Q: What does r²SCAN give for LuNiAl2 in Cmcm?
A: The volume of the unit cell (16 atoms) is 268.3 Å³ and the volume per atom is 16.77 Å³.

Q: What does HSE give for Ga2AlAs3 in I-4m2?
A: The volume of the unit cell is 275.3 Å³, the number of atoms in the cell is 12 and the volume per atom is 22.94 Å³.